crystal, space group, method, result
C20H32Ag2N6O6P2, P-1, r2SCAN+rVV10 shifted to the HSE06 gap, index of refraction at 589 nm for light polarized 31° from the c-axis 1.69; index of refraction at 589 nm along a principal axis tilted 38° from b 1.81; n(589 nm) at 24° from the a axis 1.89
C8H7BrClNO, P21/c, r2SCAN+rVV10 shifted to the HSE06 gap, n(589 nm) at 6° from the a axis 1.74; nb(589 nm) 1.79; n(589 nm) nearly ⊥ ab 1.97
TiTaO4, Cmm2, r2SCAN+U shifted to the HSE06 gap, a-axis refractive index at 589 nm 1.81; nb(589 nm) 2.20; refractive index along the c axis at 589 nm 2.34
monoclinic GaK3Te3, P2_1/c, r2SCAN+rVV10 shifted to the HSE06 gap, nb(589 nm) 2.38; n(589 nm) at 56° from the a axis 2.39; index of refraction at 589 nm for light polarized 19° from the c-axis 2.45
PbFe3(CO3)4, C2, r2SCAN+U shifted to the HSE06 gap, n(589 nm) at 43° from the a axis 1.72; nb(589 nm) 1.95; index of refraction at 589 nm for light polarized 23° from the c-axis 1.95
monoclinic SrZrAs2O8, C2/m, r2SCAN shifted to the HSE06 gap, nb(589 nm) 1.74; n(589 nm) at 14° from the a axis 1.76; index of refraction at 589 nm for light polarized 16° from the c-axis 1.79
tetragonal InTl3Br4, I4/mmm, r2SCAN+rVV10 shifted to the HSE06 gap, refractive index perpendicular to the c axis at 589 nm 2.49; refractive index along the c axis at 589 nm 2.48
orthorhombic PdEu2H4, Pnma, r2SCAN shifted to the HSE06 gap, a-axis refractive index at 589 nm 3.76; nb(589 nm) 3.85; refractive index along the c axis at 589 nm 3.61
orthorhombic PbCs2I3Cl, Immm, r2SCAN shifted to the HSE06 gap with spin–orbit coupling, a-axis refractive index at 589 nm 1.92; nb(589 nm) 2.30; refractive index along the c axis at 589 nm 2.18
monoclinic Pb2PO4I, P2_1/c, r2SCAN shifted to the HSE06 gap, index of refraction at 589 nm for light polarized 30° from the c-axis 2.10; nb(589 nm) 2.23; n(589 nm) at 51° from the a axis 2.23
K4NiPd3O8, C2/m, r2SCAN+U shifted to the HSE06 gap, n(589 nm) nearly ⊥ ab 2.20; nb(589 nm) 2.62; n(589 nm) at 6° from the a axis 3.14
monoclinic C3H2Cl3N3, P2_1/c, r2SCAN+rVV10 shifted to the HSE06 gap, index of refraction at 589 nm for light polarized 34° from the c-axis 1.69; n(589 nm) at 45° from the a axis 1.80; nb(589 nm) 1.96
Cs2Pa(BO3)2, R-3m, r2SCAN shifted to the HSE06 gap, refractive index perpendicular to the c axis at 589 nm 1.77; refractive index along the c axis at 589 nm 1.70
Rb2CoBr2F2, C2/m, r2SCAN+U+rVV10 shifted to the HSE06 gap, n(589 nm) at 17° from the a axis 1.64; index of refraction at 589 nm for light polarized 14° from the c-axis 1.70; nb(589 nm) 1.72
monoclinic Sr6As2PI3, C2/m, r2SCAN+rVV10 shifted to the HSE06 gap, refractive index at 589 nm normal to the ab plane 2.56; nb(589 nm) 2.62; a-axis refractive index at 589 nm 2.62
triclinic C22H12N4, P-1, r2SCAN+rVV10 shifted to the HSE06 gap, n(589 nm) at 40° from the a axis 1.31; index of refraction at 589 nm along a principal axis tilted 34° from b 2.03; index of refraction at 589 nm for light polarized 43° from the c-axis 7.36